Calculated properties

Formula & Space group & measured & Theory & Computed minimum direct band gap [eV] \\
\hline
Ca$_{2}$Rb$_{2}$TeO$_{6}$ & C2/m & - & HSE06 & 4.64 \\
Sn$_{2}$P$_{2}$Se$_{6}$ & P2$_{1}$/c & band gap 1.73 eV (single crystal) & HSE06 & 1.87 \\